Within r²SCAN, intermetallic LaCu2Sn2 [P4/nmm] is found to have a magnetic moment of 0.00 μB per formula unit.
Ba2SbO4 [I4/mmm] was studied in r²SCAN+rVV10, where its magnetic moment equals 0.00 μB per formula unit.
Within r²SCAN, double perovskite UCaSr2O6 is found to have a magnetic moment of 0.00 μB per formula unit.
Li2Ni3RuO8 (lithium nickel ruthenium oxide) [Pm] was studied in r²SCAN+U, where its magnetic moment equals 0.00 μB per formula unit.
LiCuO2 (lithium copper oxide) [C2/m] was studied in r²SCAN+rVV10, where its magnetic moment equals 0.00 μB per formula unit.
AgPuSe2 (silver plutonium selenide) [P-421m] was studied in r²SCAN+rVV10, where its magnetic moment equals 5.0 μB per formula unit.
Within r²SCAN+U, Rb2HgCrF4 [I4/mmm] is found to have a magnetic moment of 0.00 μB per formula unit.
Ce2WC2 (cerium tungsten carbide) [P42/mnm] was studied in r²SCAN, where its magnetic moment equals 0.00 μB per formula unit.
Within r²SCAN, ScCo6Zn6 [Immm] is found to have a magnetic moment of 8.70 μB per formula unit.
Within r²SCAN, intermetallic ZrTiMn4 [R3m] is found to have a magnetic moment of 3.97 μB per formula unit.
TiZrVS6 (titanium zirconium vanadium sulfide) [P3m1] was studied in rev-vdW-DF2 (remark: another spin order may be lower), where its magnetic moment equals 1.00 μB per formula unit.
Within HSE12s, double perovskite IrZnLa2O6 is found to have a magnetic moment of 1.0 μB per formula unit.
CeRuGe5 (cerium ruthenium germanide) [I4/mcm] was studied in r²SCAN, where its magnetic moment equals 0.00 μB per formula unit.
Within r²SCAN, jeppeite (K2Ti6O13) [C2/m] is found to have a magnetic moment of 0.00 μB per formula unit.
Within r²SCAN+SOC, intermetallic MoMn2Al [Fm-3m] (remark: doubtful) is found to have a magnetic moment of 5.35 μB per formula unit.
Within v2-sregTM, Pt4VS3Se7 [P3m1] (remark: another spin order may be lower) is found to have a magnetic moment of 1.19 μB per formula unit.
Within PBEsol, Th3SiC [Cmcm] is found to have a magnetic moment of 0.00 μB per formula unit.
Within r²SCAN, Ga2ZrO3 [P4/nmm] is found to have a magnetic moment of 0.00 μB per formula unit.
Within HSE06, intermetallic Fe6PtPdNi2 [P4mm] (remark: another spin order may be lower) is found to have a magnetic moment of 21.51 μB per formula unit.
Within r²SCAN+U, Sc3V2F15 (scandium vanadium fluoride) [P2/m] is found to have a magnetic moment of 0.00 μB per formula unit.
C10H11Br2CuNO5S [P-1] was studied in r²SCAN+rVV10, where its magnetic moment equals 1.00 μB per formula unit.
Within r²SCAN, intermetallic MgFeAg2 [P4/nmm] (remark: the magnetic order is undecided) is found to have a magnetic moment of 2.83 μB per formula unit.
CsAlTiO4 [Imm2] was studied in r²SCAN, where its magnetic moment equals 0.00 μB per formula unit.
SmNi4Cd [F-43m] was studied in PBEsol (remark: 4f moments left out), where its magnetic moment equals 0.00 μB per formula unit.
Within r²SCAN, Ba2Zn3F10 (barium zinc fluoride) [C2/m] is found to have a magnetic moment of 0.00 μB per formula unit.
Ca2MgBi2 [Cmc21] was studied in r²SCAN+rVV10, where its magnetic moment equals 0.00 μB per formula unit.
Within r²SCAN, Nb3CoAl2C (niobium cobalt aluminum carbide) [Fd-3m] is found to have a magnetic moment of 0.19 μB per formula unit.
intermetallic Ti2MnRu [Fm-3m] was studied in revTPSS, where its magnetic moment equals 0.37 μB per formula unit.
Within HSEsol, La2FeCoO6 (lanthanum iron cobalt oxide) [R-3] is found to have a magnetic moment of 5.0 μB per formula unit.
Within r²SCAN, ScAl3O6 (scandium aluminum oxide) [Cm] is found to have a magnetic moment of 0.00 μB per formula unit.
Co2NiZn [P4mm] was studied in r²SCAN, where its magnetic moment equals 0.00 μB per formula unit.
Within r²SCAN, MgNi2H3 (magnesium nickel hydride) [Cmce] is found to have a magnetic moment of 0.00 μB per formula unit.